Calculated properties

Ge3Si13 in P1 was studied in r2SCAN, where its hole Frohlich coupling equals 0.001, its hole polaron binding equals 0.019 meV and its mean longitudinal polar phonon equals 19 meV.